DFT results

## MnRhO2(SeO3) [P-1]
r2SCAN+U+rVV10 results
V/N: 13 Å3/atom

## Fe3Al5 [P4/mmm], (110) surface, 10.4 Å film
r2SCAN meta-GGA results
remark: doubtful
average nearest-neighbor distance: 2.458 Å
film thickness t from the outermost nuclear positions: 8.881 Å
min. internuclear distance: 2.398 Å